Simulation summary

Na2LiPbBr5 (Cmc21) was studied in r2SCAN+rVV10, where its E$_{hull}$ equals 60 meV per atom, its cohesion energy equals 3.08 eV per atom, its calculated density equals 4.18 g cm⁻³ and its energy of formation including the spin-orbit interaction equals -1.444 eV per atom.

monoclinic BaSrTaN$_{3}$ (C2/c) was studied in r2SCAN, where its E$_{hull}$ equals 56 meV per atom, its cohesion energy equals 5.64 eV per atom, its calculated density equals 7.07 g cm⁻³ and its energy of formation including the spin-orbit interaction equals -1.281 eV per atom.

Ca4Al3CrSiBO14 (P1) was studied in r2SCAN+U, where its E$_{hull}$ equals 42 meV per atom and its calculated density equals 3.19 g cm⁻³.

Within r2SCAN, Cs3BiV2O8 (P-3m1) is found to have an E$_{hull}$ of 0.0 meV per atom, a cohesion energy of 4.90 eV per atom, a calculated density of 5.06 g cm⁻³ and an energy of formation including the spin-orbit interaction of -2.265 eV per atom.

tetragonal Cs$_{2}$HgAlBr$_{5}$ (I4mm) was studied in r2SCAN+rVV10, where its E$_{hull}$ equals 44 meV per atom, its cohesion energy equals 3.00 eV per atom, its calculated density equals 4.89 g cm⁻³ and its energy of formation including the spin-orbit interaction equals -1.491 eV per atom.

Within r2SCAN+U, tetragonal Cs$_{2}$BaNpF$_{8}$ (I$\bar{4}$m2) is found to have an E$_{hull}$ of 25 meV per atom and a calculated density of 5.40 g cm⁻³.

Within r2SCAN, trigonal BaGeWO$_{6}$ (P$\bar{3}$1c) is found to have an E$_{hull}$ of 82 meV per atom, a cohesion energy of 5.88 eV per atom, a calculated density of 6.21 g cm⁻³ and an energy of formation including the spin-orbit interaction of -2.435 eV per atom.

Ba2IBrF2 (P4mm) was studied in r2SCAN+rVV10, where its E$_{hull}$ equals 9 meV per atom, its cohesion energy equals 4.87 eV per atom, its calculated density equals 5.33 g cm⁻³ and its energy of formation including the spin-orbit interaction equals -3.343 eV per atom.

monoclinic Ca$_{3}$BiP (P2$_{1}$/m) was studied in r2SCAN+rVV10, where its E$_{hull}$ equals 75 meV per atom, its cohesion energy equals 3.70 eV per atom, its calculated density equals 3.79 g cm⁻³ and its energy of formation including the spin-orbit interaction equals -1.137 eV per atom.

Within r2SCAN+rVV10, monoclinic P$_{4}$S$_{5}$ (P2$_{1}$) is found to have an E$_{hull}$ of 8 meV per atom, a cohesion energy of 3.48 eV per atom and a calculated density of 2.20 g cm⁻³. When it is measured, the density is 2.17 g/cm³ (298 K).

Within r2SCAN, orthorhombic La$_{4}$O$_{4}$(PO$_{4}$)Cl (Pmn2$_{1}$) is found to have an E$_{hull}$ of 24 meV per atom, a cohesion energy of 6.56 eV per atom and a calculated density of 5.40 g cm⁻³.

Within r2SCAN+U, monoclinic Cs$_{4}$Rb$_{2}$ZnFeO$_{5}$ (Cm) is found to have an E$_{hull}$ of 4 meV per atom and a calculated density of 4.75 g cm⁻³.

trigonal Ba$_{2}$Fe$_{11}$Ge$_{2}$O$_{22}$ (P$\bar{3}$m1) was studied in r2SCAN+U, where its E$_{hull}$ equals 4 meV per atom and its calculated density equals 5.41 g cm⁻³.

monoclinic AgSb$_{2}$ (P2$_{1}$/c) was studied in r2SCAN+rVV10, where its E$_{hull}$ equals 90 meV per atom, its cohesion energy equals 2.83 eV per atom, its calculated density equals 6.65 g cm⁻³ and its energy of formation including the spin-orbit interaction equals 0.092 eV per atom.

BaNd2ZnO5 (I4/mcm) was studied in r2SCAN (remark: 4f levels left out), where its E$_{hull}$ equals 0.0 meV per atom and its calculated density equals 7.16 g cm⁻³.

monoclinic Sr$_{2}$Ca$_{3}$Ag$_{2}$ (C2/m) was studied in r2SCAN, where its E$_{hull}$ equals 18 meV per atom, its cohesion energy equals 2.40 eV per atom and its calculated density equals 3.34 g cm⁻³.

Re2TeSeS2 (P-1) was studied in r2SCAN+rVV10, where its E$_{hull}$ equals 39 meV per atom, its cohesion energy equals 5.03 eV per atom, its calculated density equals 8.47 g cm⁻³ and its energy of formation including the spin-orbit interaction equals -0.440 eV per atom.

trigonal SrPtUO$_{6}$ (P$\bar{3}$1c) was studied in r2SCAN, where its E$_{hull}$ equals 69 meV per atom, its cohesion energy equals 5.77 eV per atom, its calculated density equals 7.49 g cm⁻³ and its energy of formation including the spin-orbit interaction equals -2.479 eV per atom.

rhombohedral Fe$_{3}$TiSn$_{2}$(PO$_{4}$)$_{6}$ (R3) was studied in r2SCAN+U, where its E$_{hull}$ equals 79 meV per atom, its calculated density equals 3.66 g cm⁻³ and its energy of formation including the spin-orbit interaction equals -2.281 eV per atom.

Within r2SCAN+U, tetragonal Ca$_{2}$CrTaO$_{6}$ (I4/m) is found to have an E$_{hull}$ of 27 meV per atom, a calculated density of 5.88 g cm⁻³ and an energy of formation including the spin-orbit interaction of -3.176 eV per atom.

Within r2SCAN+rVV10, tetragonal ordered Ga$_{0.5}$Al$_{0.5}$Sb (P$\bar{4}$m2) is found to have an E$_{hull}$ of 4 meV per atom, a cohesion energy of 3.31 eV per atom, a calculated density of 4.90 g cm⁻³ and an energy of formation including the spin-orbit interaction of -0.217 eV per atom.

tetragonal La$_{5}$AgS$_{8}$ (I$\bar{4}$) was studied in r2SCAN, where its E$_{hull}$ equals 28 meV per atom, its cohesion energy equals 5.54 eV per atom and its calculated density equals 5.28 g cm⁻³.

trigonal Ca$_{4}$Bi$_{2}$O$_{9}$ (P$\bar{3}$c1) was studied in r2SCAN, where its E$_{hull}$ equals 7 meV per atom, its cohesion energy equals 4.82 eV per atom, its calculated density equals 5.53 g cm⁻³ and its energy of formation including the spin-orbit interaction equals -2.191 eV per atom.

Cm2MoN4 (Fddd) was studied in r2SCAN, where its E$_{hull}$ equals 0.0 meV per atom, its cohesion energy equals 5.85 eV per atom, its calculated density equals 9.83 g cm⁻³, its total magnetic moment equals 0.00 μB per formula unit and its energy of formation including the spin-orbit interaction equals -1.220 eV per atom.